Calculated properties

crystal, space group, case, method, remark, result
AuLa2Sn2, C2/m, -, DFT (r2SCAN), -, elastic constant (C46) 1.1 GPa
Ba2KO12Os3, R-3m, 189Os Mössbauer effect, DFT (r2SCAN), -, isomer shift against a source of ¹⁸⁹Ir (Os) -1.19 mm/s
Nb on InGaAs2(110), -, -, r²SCAN with HSE06 band edges, this method failed a lab check: a barrier's change between two contacts on one III–V crystal; this method failed a lab check: a barrier's change between two nitrides or other such compounds on Si or Ge, electron barrier -0.09 eV; hole barrier 0.61 eV
Ag2InMg, P4/mmm, -, DFT (r2SCAN), -, elastic constant (C11) 76.9 GPa; elastic constant (C12) 62.6 GPa; elastic constant (C13) 69.7 GPa; elastic constant (C33) 96.5 GPa; elastic constant (C44) 39.6 GPa; elastic constant (C66) 29.2 GPa
Co2GaNb2Sb, I-42d, -, DFT (r2SCAN), -, hole mass (harmonic mean over directions) 0.564 m_e
La2Pt3Sn, P63/mmc, -, DFT (r2SCAN), -, absorption of a small sphere in water (400 to 700 nm) 13 μm²/μm³; absorption of a small sphere in water (700 to 1350 nm) 4.9 μm²/μm³
Cs2Se4TlV, I-42m, -, MACE-MPA-0+D3(BJ) (machine-learned potential), -, lowest optical phonon at the zone centre (negative if imaginary) 26.64 cm⁻¹
CaSc5Pd6, Cmmm, -, DFT (r2SCAN), -, interband ε2 (0.5 eV) 30; interband ε2 (0.75 eV) 16; interband ε2 (1 eV) 22; interband ε2 (1.25 eV) 15; interband ε2 (1.5 eV) 8.3; interband ε2 (2 eV) 5.5
Ca4SSe7Si2, Pm, -, DFT (r2SCAN), -, lattice constant a 6.200 Å; lattice constant b 9.915 Å; lattice constant c 6.237 Å; density 3.712 g/cm³; mean distance to the nearest neighbour 2.415 Å; β of the conventional cell 110.8 °
MnPtGeO6, P-31c, at 300 K, r²SCAN+U, -, median free path (heat carriers) 52 nm; median speed (heat carriers) 3.5 km/s; median lifetime (heat carriers) 14 ps
C2InSnZr4, P-6m2, -, DFT (r2SCAN), -, energy of formation -0.86 eV/atom
Cl6KRhSr, P-31c, -, r²SCAN+rVV10 shifted to the HSE06 gap, -, refractive index at long wavelengths 1.78; electronic permittivity 3.16; refractive index at 589 nm 1.82; birefringence at long wavelengths 0.010; birefringence at 589 nm 0.008; Abbe number 24
film of Ta(110) (Im-3m) on ScRh3(100) (Pm-3m), -, -, r²SCAN+rVV10, -, work of separation 6.33 J/m²; shortest distance across 2.52 Å; contact potential -0.02 eV
scheelite-type INaO4, I4_1/a, -, RPBE, -, electronic permittivity 2.75
GeN2OSi, Cm, -, r²SCAN shifted to the HSE06 gap, -, refractive index at 589 nm (along b) 1.80; refractive index at 589 nm (at 14° from a) 1.86; refractive index at 589 nm (at 13° from c) 1.89
CoMn2, C2/m, -, DFT (r2SCAN), -, elastic constant (C46) -2.6 GPa